Calculations on TmAsS [Pnma] with r2SCAN meta-GGA yield a Q_LSP (−ε′/ε″) at 633 nm of 0.12, a solar absorptance at zero transmittance of 51 %, an energy width ΔE of the hyperbolic window of 0.00 eV and an interband ε_2 averaged over 800–2500 nm of 32.
Calculations on cubic CaYIr [F-43m, cubic] with r2SCAN meta-GGA yield a Q_LSP (−ε′/ε″) at 633 nm of 0.71, a solar absorptance at zero transmittance of 46 %, a fraction of daylight transmitted by a 10-nm-thick film of 48 % and an interband ε_2 averaged over 800–2500 nm of 34.